Formula, Space group, Case, Theory, Remark, Net moment [μB/atom]
TaMo2VSe8, "P3m1, no. 156", +1.5% uniaxial strain along [11-20], mBEEF, -, 0.15
TlSiTe2, "P-421c, no. 114", -, r2SCAN+rVV10, -, 0.00
YLa2P2, "P4/mbm, no. 127", -, r2SCAN+rVV10, -, 0.09
NiAsO2, "P2/c, no. 13", -, r2SCAN, -, 0.00
L12 GaFe3, -, +0.75% uniaxial strain along [111], LDA (VWN), -, 1.69
ordered Zr0.5Ti0.5C, "R-3m, no. 166", -, PBEsol, -, 0.00
MnCo4S8, "C2/m, no. 12", -, r2SCAN, -, 0.25
ZnLuCsF6, "Pnma, no. 62", -, PBE0, -, 0.00
Sn3Rh, "Cmce, no. 64", -, r2SCAN, -, 0.00
Mg3P2O8, "Cmce, no. 64", -, r2SCAN, -, 0.00
VHf2S6, "R-3, no. 148", at 2 GPa, OFR2, -, 0.11
monoclinic Y2O3, -, -, r2SCAN, -, 0.00
TlFe5, "P4/mmm, no. 123", -, PBEsol, doubtful, 1.93
Zr2TlAsTe2, "P-3m1, no. 164", -, r2SCAN+rVV10, -, 0.00
Pa2CaF11, "Ibam, no. 72", -, r2SCAN, -, 0.07
IrNi40CuTe32, "Pm, no. 6", -, r2SCAN, -, 0.00